DFT results

beta-beryllium was studied in r2SCAN meta-GGA, where its unit cell volume (2 atoms) equals 15.62 Å³.
CSi₁₃ in R3 was studied in DFT (PBEsol), where its conventional cell volume (hexagonal axes, 42 atoms) equals 765.6 Å³.